DFT results

Task: estimate the DFT (r2SCAN) result for Pr3Nb2N6 in I4/mmm.
Answer: mass density 7.01 g/cm^3, E$_{hull}$ (compound itself excluded from the hull) -143 meV atom⁻¹ and DOS at E$_F$ 0.14 per eV per atom

Q: What does DFT (PBE) give for ZrO$_2$ in Fd$\bar{3}$m, cubic?
A: The enthalpy of formation is -3.19 eV per atom.
Measurements on ZrO2 (phase not stated) find a formation enthalpy of -1100.6 kJ/mol, or -3.8023 eV/atom (298 K).

Q: What does DFT (PBEsol) give for Na$_2$HgS$_2$ in I4/mmm, tetragonal?
A: The static dielectric constant is 7.1.

Q: What does DFT (PBEsol) give for Nb$_2$Zr$_2$CN in P4mm, tetragonal?
A: The lowest zone-center optical phonon frequency (negative if imaginary) is 99.01 cm^-1, the phonon contribution to the basal-plane electrical resistivity at 300 K is 40.92 μΩ cm, the phonon contribution to the c-axis resistivity at 300 K is 143.3 μΩ cm, the electron-phonon coupling constant λ is 0.777 and the mean free path of electrons at 300 K is 2.365 nm.

Q: What does DFT (r2SCAN) give for ScRh$_6$P$_4$ in P$\bar{6}$, hexagonal?
A: The mass density is 8.48 g/cm^3, the E$_{hull}$ (compound itself excluded from the hull) is 46 meV atom⁻¹, the cohesive energy of the solid is 5.52 eV per atom and the DOS at E$_F$ is 0.39 per eV per atom.

Q: What does PBEsol on HSE06 bands+SOC give for tetragonal rutile SnO$_2$ (-1% (001) biaxial strain)?
A: The 300 K electron mobility averaged over x, y and z is 325.7 cm²/Vs, the mean μ$_e$ in the strained plane at 300 K is 278.2 cm²/Vs and the electron mobility μ$_e$ normal to the strain plane at 300 K is 420.9 cm²/Vs.
In the lab, unstrained SnO2 (cassiterite, P42/mnm) shows an electron mobility of 255 cm²/(V s) (lattice mobility).

Q: What does DFT (r2SCAN) give for schafarzikite-type MnSb$_2$O$_4$?
A: The V/N is 16.3 A^3/atom.

Q: What does r²SCAN+rVV10 give for GaBNP in P3m1?
A: The theoretical band gap E$_g$ is 0.73 eV.

Q: What does r²SCAN+rVV10 give for MgZr$_2$I$_4$Cl$_2$ in P$\bar{3}$m1, trigonal (temperature: 300)?
A: The Γ$_{4ph}$/Γ$_{total}$ of heat-carrying phonons at 300 K (r2SCAN, BTE) is 6 % and the Λ at κ$_{cum}$/κ$_L$ = 0.5 (r2SCAN phonon BTE, 300 K) is 51.7 nm.

Q: What does r²SCAN+rVV10 give for Ba$_2$Si$_6$P$_6$S$_5$ in C2, monoclinic?
A: The V/N is 21.7 A^3/atom.

Q: What does DFT (r2SCAN) give for YNO4 in I41/amd?
A: The shear elastic modulus is 48 GPa and the Young's modulus is 128 GPa.

Task: estimate the hybrid DFT (HSE06) result for NiAs-type MnSe in P6$_3$/mmc, hexagonal.
Answer: theoretical band gap E$_g$ 2.05 eV
In the lab, MnSe (NaCl type, Fm-3m) shows a band gap of 2.5 eV.

Task: estimate the r²SCAN+U result for CaCu$_3$Co$_4$O$_{12}$ in Im$\bar{3}$, cubic.
Answer: mass density 6.14 g/cm^3, E$_{hull}$ (compound itself excluded from the hull) 47 meV atom⁻¹ and DOS at E$_F$ 0.39 per eV per atom

Task: estimate the SevenNet-l3i5 (machine-learned potential) result for Mo$_2$NbCN$_2$ in I4mm, tetragonal (remark: doubtful: it relaxed to a cell whose proportions differ from the given one's by over 8%).
Answer: lowest zone-center optical phonon frequency (negative if imaginary) -68.45 cm^-1

Q: What does PBEsol+DMFT at 600 K with a fixed double counting give for Mn3Fe3Si2P in P-62m (double counting: fixed, kelvin: 600)?
A: The smaller of the magnetic-ion shares of the valence and conduction band edge states in DMFT, taken as 0 when no gap exists or a wide band sets it is 0.0 %.

Task: estimate the DFT (r2SCAN) result for LiCa$_2$Pt in Fm$\bar{3}$m, cubic.
Answer: solar-weighted absorptance of a planar surface 40 %, plasmonic quality factor −ε$_1$/ε$_2$ at 633 nm 0.86, optical reflectance for 633 nm light 66 %, luminous transmittance in daylight (10 nm film) 52 %, polarization-dependent reflectance difference (633 nm) 0 points and second-highest principal plasma energy divided by the highest 1

Q: What does PBE+D3(BJ) give for a 2D sheet of ordered InSe$_{0.5}$S$_{0.5}$ in R3m, rhombohedral (1L nanosheet) (remark: doubtful)?
A: The conduction band minimum below the vacuum level is 4.37 eV.

Task: estimate the PBEsol on HSE06 bands+SOC result for cristobalite-like BPO$_4$ (at 16 GPa).
Answer: 300 K electron mobility averaged over x, y and z 159.9 cm²/Vs and electron mobility in the ab plane at 300 K 159.7 cm²/Vs

Task: estimate the GLLB-SC result for Cd$_2$HgS$_2$Se in P3m1, trigonal.
Answer: reciprocal of the direction-averaged inverse hole effective mass 0.278 m_e

Q: What does DFT (PBE) give for ScHfFe$_4$ in F$\bar{4}$3m, cubic?
A: The enthalpy of formation is -0.32 eV per atom.

Task: estimate the DFT (r2SCAN) result for LiZnGa in Pnma.
Answer: enthalpy of formation -0.24 eV per atom

Task: estimate the vdW-DF-cx result for Bi$_2$ScS$_4$Br in C2/m, monoclinic.
Answer: mass density 6.01 g/cm^3 and E$_{hull}$ (compound itself excluded from the hull) 0 meV atom⁻¹

Task: estimate the DFT (r2SCAN) result for OsO$_2$ in P4$_2$/mnm, tetragonal.
Answer: lowest zone-center optical phonon frequency (negative if imaginary) 162.4 cm^-1

Task: estimate the r²SCAN+U+rVV10 result for MnH2F4 in Fdd2.
Answer: maximum local moment m$_{max}$ 4.27 Bohr magnetons, μ$_{0M}$ 0.00 T and min(E$_{non}$-FM) − E$_{FM}$ -10 meV per magnetic atom